DFT results

Formula	Space group	Method	Result
RbCaFe₄As₄	P4/mmm, no. 123	r2SCAN	arsenic 4p occupation number per atom 4.2; occupied As 4p band center relative to the Fermi level -3.12 eV
Sc₆In₂CO	Fm3̄m, no. 225	r2SCAN	scandium 3d occupation number per atom 1.8; occupied Sc 3d band center relative to the Fermi level -2.24 eV; indium 5s occupation number per atom 1.2; occupied In 5s band center relative to the Fermi level -6.32 eV; indium 5p occupation number per atom 2.9; occupied In 5p band center relative to the Fermi level -2.15 eV
Fe(NH₃)₂PO₄	P2₁/c, no. 14	r2SCAN+U	nitrogen 2p occupation number per atom 4.4; occupied N 2p band center relative to the valence band maximum -4.93 eV; hydrogen 1s occupation number per atom 0.4; occupied H 1s band center relative to the valence band maximum -6.38 eV
Fe2Rh7Pt2	P-1	r2SCAN	iron 3d occupation number per atom 6.4; occupied Fe 3d band center relative to the Fermi level -3.75 eV; rhodium 4d occupation number per atom 8.2; occupied Rh 4d band center relative to the Fermi level -2.93 eV; platinum 5d occupation number per atom 8.9; occupied Pt 5d band center relative to the Fermi level -3.95 eV
YbMo6Se8	R-3	r2SCAN	ytterbium 5d occupation number per atom 1.6; ytterbium 4f occupation number per atom 13.6; occupied Yb 4f band center relative to the Fermi level -0.63 eV; molybdenum 4d occupation number per atom 5.2; occupied Mo 4d band center relative to the Fermi level -2.46 eV; selenium 4p occupation number per atom 4.4
Y₅ZrAs₆	C2/m, no. 12	r2SCAN	yttrium 4d occupation number per atom 2.0; zirconium 4d occupation number per atom 2.8; arsenic 4s occupation number per atom 1.5; occupied As 4s band center relative to the Fermi level -11.02 eV; arsenic 4p occupation number per atom 3.9; occupied As 4p band center relative to the Fermi level -2.96 eV
BaAuScTe3	C2/m	r2SCAN+rVV10	barium 5p occupation number per atom 6.0; occupied Ba 5p band center relative to the valence band maximum -13.68 eV; gold 5d occupation number per atom 9.8; occupied Au 5d band center relative to the valence band maximum -4.19 eV; scandium 3d occupation number per atom 1.7; occupied Sc 3d band center relative to the valence band maximum -2.71 eV
Sn₃SbTe₂	I4mm, no. 107	r2SCAN+rVV10	tin 5s occupation number per atom 1.8; occupied Sn 5s band center relative to the Fermi level -6.50 eV; tin 5p occupation number per atom 2.1; antimony 5s occupation number per atom 1.7; occupied Sb 5s band center relative to the Fermi level -9.18 eV; antimony 5p occupation number per atom 3.4
CuIn2Ga8	P4/mmm	r2SCAN	copper 3d occupation number per atom 9.6; occupied Cu 3d band center relative to the Fermi level -4.10 eV; indium 5s occupation number per atom 1.2; occupied In 5s band center relative to the Fermi level -4.54 eV; indium 5p occupation number per atom 1.6; occupied In 5p band center relative to the Fermi level -3.81 eV
HfTiPt2	Amm2	r2SCAN	hafnium 5d occupation number per atom 3.0; occupied Hf 5d band center relative to the Fermi level -3.15 eV; titanium 3d occupation number per atom 2.8; occupied Ti 3d band center relative to the Fermi level -2.18 eV; platinum 5d occupation number per atom 8.9; occupied Pt 5d band center relative to the Fermi level -4.17 eV
TiSn(PO4)2	P21/m	r2SCAN+rVV10	phosphorus 3p occupation number per atom 1.0; occupied P 3p band center relative to the valence band maximum -6.13 eV; oxygen 2p occupation number per atom 4.9; occupied O 2p band center relative to the valence band maximum -4.00 eV
RbTlGe₂F₆	C2/c, no. 15	r2SCAN	rubidium 4p occupation number per atom 6.0; occupied Rb 4p band center relative to the valence band maximum -9.15 eV; thallium 6s occupation number per atom 1.9; occupied Tl 6s band center relative to the valence band maximum -2.89 eV; thallium 6p occupation number per atom 0.5; occupied Tl 6p band center relative to the valence band maximum -2.92 eV
Rb₂HfCl₄F₂	C2/m, no. 12	r2SCAN+rVV10	fluorine 2p occupation number per atom 5.6; occupied F 2p band center relative to the valence band maximum -2.86 eV
KCd₄AsP₂	R3̄m, no. 166	r2SCAN+rVV10	arsenic 4p occupation number per atom 4.7; occupied As 4p band center relative to the valence band maximum -2.65 eV; phosphorus 3p occupation number per atom 4.6; occupied P 3p band center relative to the valence band maximum -2.34 eV
Rb₃Sr₂PuO₆	C2/m, no. 12	r2SCAN+U	rubidium 4p occupation number per atom 5.9; occupied Rb 4p band center relative to the valence band maximum -10.68 eV; plutonium 6d occupation number per atom 1.6; occupied Pu 6d band center relative to the valence band maximum -2.59 eV; plutonium 5f occupation number per atom 4.6; occupied Pu 5f band center relative to the valence band maximum -1.50 eV
C₁₂H₂₀F₂GeN₂O₂	C2/c, no. 15	r2SCAN+rVV10	germanium 4p occupation number per atom 1.1; occupied Ge 4p band center relative to the valence band maximum -3.92 eV; carbon 2p occupation number per atom 2.9; occupied C 2p band center relative to the valence band maximum -4.43 eV; oxygen 2p occupation number per atom 4.7; occupied O 2p band center relative to the valence band maximum -3.04 eV
C₈H₁₄AgNO₅S	P1̄, no. 2	r2SCAN+rVV10	nitrogen 2p occupation number per atom 4.0; occupied N 2p band center relative to the valence band maximum -6.28 eV; hydrogen 1s occupation number per atom 0.5; occupied H 1s band center relative to the valence band maximum -6.29 eV; sulfur 3p occupation number per atom 1.4; occupied S 3p band center relative to the valence band maximum -7.48 eV
Ca₃Mg₂Pt₃	P6₃/mcm, no. 193	r2SCAN	platinum 5d occupation number per atom 9.5; occupied Pt 5d band center relative to the Fermi level -2.86 eV
Fe4Ni3Si	Immm	r2SCAN	iron 3d occupation number per atom 6.7; occupied Fe 3d band center relative to the Fermi level -3.08 eV; nickel 3d occupation number per atom 8.8; occupied Ni 3d band center relative to the Fermi level -2.64 eV; silicon 3p occupation number per atom 3.2; occupied Si 3p band center relative to the Fermi level -4.99 eV
VMo₃Cr₄	Pmmm, no. 47	r2SCAN	vanadium 3d occupation number per atom 3.8; occupied V 3d band center relative to the Fermi level -1.78 eV; molybdenum 4d occupation number per atom 5.2; occupied Mo 4d band center relative to the Fermi level -2.83 eV; chromium 3d occupation number per atom 5.1; occupied Cr 3d band center relative to the Fermi level -2.08 eV
Tb2Ni5C3	P4/mbm	r2SCAN	terbium 5d occupation number per atom 2.1; occupied Tb 5d band center relative to the Fermi level -2.92 eV; nickel 3d occupation number per atom 8.7; occupied Ni 3d band center relative to the Fermi level -2.23 eV; carbon 2p occupation number per atom 3.4; occupied C 2p band center relative to the Fermi level -5.46 eV
La₂NiAu₃Al₄	P4̄m2, no. 115	r2SCAN	gold 5d occupation number per atom 9.5; occupied Au 5d band center relative to the Fermi level -5.53 eV; aluminum 3p occupation number per atom 2.3; occupied Al 3p band center relative to the Fermi level -2.89 eV
SrIr₄SnP₂	P4/mmm, no. 123	r2SCAN	iridium 5d occupation number per atom 8.1; occupied Ir 5d band center relative to the Fermi level -3.15 eV; tin 5s occupation number per atom 1.4; occupied Sn 5s band center relative to the Fermi level -8.72 eV; tin 5p occupation number per atom 2.7; occupied Sn 5p band center relative to the Fermi level -4.23 eV
Ba₄Pt₃Cu	Pmm2, no. 25	r2SCAN	barium 5p occupation number per atom 6.0; occupied Ba 5p band center relative to the Fermi level -13.95 eV; platinum 5d occupation number per atom 9.5; occupied Pt 5d band center relative to the Fermi level -2.70 eV; copper 3d occupation number per atom 9.9; occupied Cu 3d band center relative to the Fermi level -2.81 eV
CaIr₂Ga₃	Cmcm, no. 63	r2SCAN	iridium 5d occupation number per atom 8.1; occupied Ir 5d band center relative to the Fermi level -2.94 eV; gallium 4s occupation number per atom 1.1; occupied Ga 4s band center relative to the Fermi level -7.25 eV; gallium 4p occupation number per atom 2.3; occupied Ga 4p band center relative to the Fermi level -3.78 eV
Ba8Sb3PI4	R-3m	r2SCAN+rVV10	phosphorus 3p occupation number per atom 5.0; occupied P 3p band center relative to the valence band maximum -0.61 eV; iodine 5p occupation number per atom 5.7; occupied I 5p band center relative to the valence band maximum -3.76 eV
Ta₃NbPt	P2₁/m, no. 11	r2SCAN	tantalum 5d occupation number per atom 4.0; occupied Ta 5d band center relative to the Fermi level -2.20 eV; niobium 4d occupation number per atom 4.3; occupied Nb 4d band center relative to the Fermi level -1.91 eV; platinum 5d occupation number per atom 8.8; occupied Pt 5d band center relative to the Fermi level -4.20 eV
CsLiPbSe2	C2/m	r2SCAN+rVV10	cesium 5p occupation number per atom 6.0; occupied Cs 5p band center relative to the valence band maximum -8.48 eV; lead 6s occupation number per atom 1.9; occupied Pb 6s band center relative to the valence band maximum -7.19 eV; lead 6p occupation number per atom 1.8; selenium 4p occupation number per atom 5.0
C₁₄H₁₃AuCl₂N₄O₂	P1̄, no. 2	r2SCAN+rVV10	nitrogen 2p occupation number per atom 3.6; occupied N 2p band center relative to the valence band maximum -4.63 eV; hydrogen 1s occupation number per atom 0.7; occupied H 1s band center relative to the valence band maximum -5.69 eV; chlorine 3p occupation number per atom 5.5; occupied Cl 3p band center relative to the valence band maximum -2.19 eV
ScNiPb	P6̄2m, no. 189	r2SCAN	lead 6p occupation number per atom 3.1; occupied Pb 6p band center relative to the Fermi level -3.22 eV
CaEu(CN₂)Cl₂	Cm, no. 8	r2SCAN	europium 5d occupation number per atom 0.9; occupied Eu 5d band center relative to the valence band maximum -6.25 eV; europium 4f occupation number per atom 7.0; occupied Eu 4f band center relative to the valence band maximum -0.11 eV; carbon 2p occupation number per atom 1.9; occupied C 2p band center relative to the valence band maximum -7.77 eV
YbPt₂Si₂	I4/mmm, no. 139	r2SCAN	ytterbium 5d occupation number per atom 2.0; occupied Yb 5d band center relative to the Fermi level -4.38 eV; ytterbium 4f occupation number per atom 13.7; occupied Yb 4f band center relative to the Fermi level -0.36 eV; platinum 5d occupation number per atom 9.0; occupied Pt 5d band center relative to the Fermi level -4.39 eV